Simulation summary

At the DFT-r2SCAN level, KErO2 (R-3m) shows a vibrational contribution to the entropy at 50 K of 7.6 J/(mol K), a vibrational contribution to the entropy at 100 K of 28.0 J/(mol K), a vibrational contribution to the entropy at 200 K of 68.8 J/(mol K), a vibrational contribution to the entropy at 298 K of 100.8 J/(mol K), a vibrational contribution to the entropy at 600 K of 164.8 J/(mol K) and a vibrational contribution to the entropy at 1000 K of 214.4 J/(mol K).
At the DFT-r2SCAN level, YPt4 (Imma) shows an energy above the convex hull of 37 meV atom⁻¹, an E_coh of 6.20 eV per atom, a density of states at the Fermi energy of 0.64 per eV per atom, a bare Sommerfeld coefficient of 7.55 mJ/(mol K²), a crystal density of 16.84 g/cc and a DFT+SOC formation energy of -0.792 eV per atom.
According to DFT-r2SCAN, ZrPdSb2 (P4/nmm) has an energy above the convex hull of 103 meV atom⁻¹, an E_coh of 4.32 eV per atom, a density of states at the Fermi energy of 0.28 per eV per atom, a bare Sommerfeld coefficient of 2.60 mJ/(mol K²), a crystal density of 8.62 g/cc and a DFT+SOC formation energy of -0.593 eV per atom.
According to DFT-r2SCAN, Ti3Ni2Ga3 (P-62m) has an energy above the convex hull of 53 meV atom⁻¹, an E_coh of 4.50 eV per atom, a density of states at the Fermi energy of 0.64 per eV per atom, a bare Sommerfeld coefficient of 12.00 mJ/(mol K²) and a crystal density of 6.78 g/cc.
In the lab, BaZnSb2 (I4/mmm) shows a density of 6.12 g/cm³ (SrZnBi2 type, single crystal, X-ray density, X-ray diffraction). According to r²SCAN+rVV10, BaZnSb2 (I4/mmm) has an energy above the convex hull of 7 meV atom⁻¹, an E_coh of 3.12 eV per atom, a density of states at the Fermi energy of 0.13 per eV per atom, a bare Sommerfeld coefficient of 1.20 mJ/(mol K²), a crystal density of 6.23 g/cc and a DFT+SOC formation energy of -0.751 eV per atom.
At the DFT-r2SCAN level, AgAuBi (F-43m) shows an energy above the convex hull of 71 meV atom⁻¹, an E_coh of 2.84 eV per atom, a density of states at the Fermi energy of 0.32 per eV per atom, a bare Sommerfeld coefficient of 2.28 mJ/(mol K²), a crystal density of 11.75 g/cc and a DFT+SOC formation energy of 0.055 eV per atom.
At the DFT-r2SCAN level, Tb2AlGe3 (Pnma) shows an energy above the convex hull of 3 meV atom⁻¹, a density of states at the Fermi energy of 0.36 per eV per atom, a bare Sommerfeld coefficient of 5.04 mJ/(mol K²) and a crystal density of 7.37 g/cc.
According to DFT-r2SCAN, Ca2Mg2GeSi (P-6m2) has an energy above the convex hull of 96 meV atom⁻¹, an E_coh of 3.18 eV per atom, a density of states at the Fermi energy of 0.10 per eV per atom, a bare Sommerfeld coefficient of 1.44 mJ/(mol K²) and a crystal density of 2.75 g/cc.
At the PET-OMAD-S (machine-learned potential) level, GaAlS3 (R3c) shows a lowest zone-center optical phonon frequency (negative if imaginary) of 104.2 cm^-1, a directionally averaged linear coefficient of thermal expansion (CTE) at room temperature of 9.742 ×10⁻⁶ K⁻¹, a mean Gruneisen parameter ⟨γ⟩ (300 K) of 1.336, a heat capacity at room temperature under constant pressure of 111.75 J/(mol K) and a S(298.15 K) of 126.95 J/(mol K).
According to PBEsol+DMFT, a (110)-oriented film of ZrTiCu (ca. 9 Å thick, outermost copper exchanged for lithium) has an electronic specific heat coefficient of 13.092 mJ/(mol K²).
At the DFT-PBEsol level, GaAl2P3 (C222) shows a lowest zone-center optical phonon frequency (negative if imaginary) of 103.5 cm^-1, a directionally averaged linear coefficient of thermal expansion (CTE) at room temperature of 3.470 ×10⁻⁶ K⁻¹, a mean Gruneisen parameter ⟨γ⟩ (300 K) of 0.524, a heat capacity at room temperature under constant pressure of 126.36 J/(mol K) and a S(298.15 K) of 137.28 J/(mol K).
At the PBEsol+DMFT level, MgTi2C (R3m) shows an electronic specific heat coefficient of 7.128 mJ/(mol K²).
According to DFT-r2SCAN, Ti2Pd3Cu3 (R32) has an energy above the convex hull of 47 meV atom⁻¹, an E_coh of 4.56 eV per atom, a density of states at the Fermi energy of 0.49 per eV per atom, a bare Sommerfeld coefficient of 9.28 mJ/(mol K²) and a crystal density of 9.01 g/cc.
At the PBEsol+DMFT level, V2S3 (R-3c) shows an electronic specific heat coefficient of 8.325 mJ/(mol K²).
At the r²SCAN+U level, BaV2SbO8 (P-3) shows an energy above the convex hull of 97 meV atom⁻¹, a density of states at the Fermi energy of 0.20 per eV per atom, a bare Sommerfeld coefficient of 5.6 mJ/(mol K²), a crystal density of 4.39 g/cc and a DFT+SOC formation energy of -2.361 eV per atom.
According to PBEsol+DMFT, ZrNbGa (P4/nmm) has an electronic specific heat coefficient of 6.042 mJ/(mol K²).